Calculated properties

formula & space group & system & method & result \\
\hline
monoclinic SrSiS$_3$(11-1) surface & C2/m, monoclinic & top layer S, then S and SiS, from the bulk band edges & DFT (r2SCAN) & surface electron affinity 3.23 eV \\
rhombohedral LiCa$_2$InCl$_6$ & R3, rhombohedral & - & r²SCAN+rVV10 & volume 26.5 Å³ per atom \\
CsCl-type ScCo(100) surface & - & top layer a half layer of Co, then Sc & DFT (r2SCAN) & outer atoms move out from slab middle (Co) -0.35 Å \\
monoclinic BaSnGeO$_5$ & C2/c, monoclinic & electrons & HSE06+SOC & highest power factor over relaxation time (300 K) 2.4 ×10¹⁰ W/(m K² s); highest power factor over relaxation time (600 K) 6.7 ×10¹⁰ W/(m K² s); highest power factor over relaxation time (900 K) 12 ×10¹⁰ W/(m K² s) \\